Compound  Space group  Functional  Reflectivity at 450 nm [%]  Reflectivity at 550 nm [%]  Reflectivity at 633 nm [%]  Reflectivity at 650 nm [%]
Ta₂GeB  P6₃/mmc, No. 194  r²SCAN  49  44  49  49
Ca₆Pt₅Ag  Cmmm, No. 65  r²SCAN  56  67  74  75
NiRh₃B₂  C2/m, No. 12  r²SCAN  48  55  61  62
MgRh₃B  Amm2, No. 38  r²SCAN  55  57  57  57
Sr₂YPd₉  R3̄m, No. 166  r²SCAN  51  56  59  60
CaNi₆Si₄  P6̄m2, No. 187  r²SCAN  45  52  50  50
La₂MgRu₂  C2/c, No. 15  r²SCAN  53  51  52  52
Sc₆FeGa₂  P6̄2m, No. 189  r²SCAN  42  42  46  47